Calculated properties

crystal & symmetry & method & energy of mixing from SrCuO2 and BaCuO2 in the Cmcm structure [meV/atom] \\
\hline
Ba3SrCu4O8 & Cm & PBEsol & 9.596 \\